DFT results

Na₂Ti₃O₇ (space group P2₁/m) by DFT-PBEsol → unit-cell volume (Z = 2) 288.2 Å³
Sc2Nb4Zn (space group I4/mmm) by DFT-PBEsol → unit-cell volume 256.8 Å³, number of atoms in the cell 14, volume per atom 18.34 Å³
MgLaAu₂Zn₂ (space group C2/m) by DFT-r2SCAN → unit-cell volume 245.8 Å³, number of formula units Z 2
WMn2 (space group Fd-3m) by MACE-MPA-0 (machine-learned potential) → unit-cell volume (Z = 8) 302.1 Å³
GaB₂P₃ (space group P3m1) by TM → unit-cell volume 84.33 Å³, number of formula units Z 1
TiTa₂O₇ (space group Cm) by r2SCAN+rVV10 → unit-cell volume (Z = 6) 794.4 Å³
Pb₃ZnS₄ (space group R3̄m) by DFT-PBE → unit-cell volume (hexagonal axes, 24 atoms) 581.4 Å³
simple hexagonal Sn by DFT-PBEsol → unit-cell volume (1 atom) 26.85 Å³
TaZn₃ (space group Pm3̄m) by DFT-PBEsol → unit-cell volume 57.84 Å³, number of formula units Z 1, volume per atom 14.46 Å³
MgMn₂S₄ (space group Imma) by DFT-r2SCAN → unit-cell volume 528.6 Å³, number of formula units Z 4
MgTiPtIr (space group F4̄3m) by DFT-HSE06 → unit-cell volume 239.8 Å³, number of atoms in the cell 16
Al₂PAs (space group R3m) by rSCAN → unit-cell volume (hexagonal axes) 259.8 Å³, number of formula units Z 3
Sc₄S₃N (space group Pm3̄m) by DFT (LDA) → unit-cell volume (Z = 1) 121.7 Å³
Ba3Dy2P4S16 (space group Pbcn) by DFT-PBE → unit-cell volume (Z = 4) 2586 Å³
CuMn₂O₆ (space group P3̄1m) by DFT-r2SCAN → unit-cell volume 83.34 Å³, number of formula units Z 1
LiGaGeSe₄ (space group I4̄) by DFT-HSE06 → unit-cell volume (14 atoms) 350.4 Å³
ZrTa₂C (space group C2/m) by HSE12s → unit-cell volume (Z = 2) 129.4 Å³
In₃Ga₂Al₂P₇ (space group R3m) by DFT-PBEsol → unit-cell volume (hexagonal axes) 941.1 Å³, number of formula units Z 3, volume per atom 22.41 Å³
B1 NaCl by revPBE → unit-cell volume (Z = 4) 195.6 Å³, volume per atom 24.45 Å³
Fe₅Al₄Ge (space group P4/mmm) by DFT-PBEsol → unit-cell volume 114.8 Å³, number of atoms in the cell 10
α-PbO by rev-vdW-DF2 → unit-cell volume 81.93 Å³, number of atoms in the cell 4
Ag₂HgSiSeTe₃ (space group Cm) by DFT-HSE06 → unit-cell volume 484.5 Å³, number of formula units Z 2
Zn₅SeTe₄ (space group I4̄) by DFT-PBEsol → unit-cell volume 535.7 Å³, number of formula units Z 2, volume per atom 26.78 Å³
ordered BiSe₀.₅S₁.₅ (space group Cm) by PET-OMAD-S+D3(BJ) (machine-learned potential) → unit-cell volume 539.8 Å³, number of atoms in the cell 24